DFT results

Q: What does r2SCAN give for tetragonal Rh3ZnGa2 in P4/mmm, #123?
A: The unscreened plasma energy of the conduction electrons is 5.04 eV, the lowest principal unscreened plasma frequency is 4.84 eV, the ħω of the lowest plasmon is 19.49 eV, the solar absorptivity of the opaque material is 46 %, the visible light transmittance of a 10 nm film is 26 % and the bandwidth of hyperbolic dispersion is 0.00 eV.

Task: estimate the r2SCAN result for tetragonal VNi3Zn2 in P4/mmm, #123.
Answer: unscreened plasma energy of the conduction electrons 5.09 eV, ħω of the lowest plasmon 13.36 eV, plasmonic FOM (−Re ε/Im ε) at 633 nm 0.23, solar absorptivity of the opaque material 36 %, visible light transmittance of a 10 nm film 22 % and bandwidth of hyperbolic dispersion 0.00 eV